the study of adsorption in HSE06 (starting from r²SCAN's structures) run on Ni5B3 (space group I4/mcm), (102) surface finished: chlorine adsorption energy calculated with the HSE06 hybrid functional = -1.26 eV